| compound | symmetry | method | remark | result |
|---|---|---|---|---|
| hexagonal La2Ag2SbP | No. 187 | PET-OMat-S (machine-learned potential) | - | unit cell volume 149.0 Å³; number of formula units Z 1 |
| tetragonal elemental selenium (Se) | No. 136 | rVV10 | doubtful: the k-mesh, or the interpolation on it, may be too coarse | unit-cell volume (4 atoms) 109.0 Å³; volume per atom 27.24 Å³ |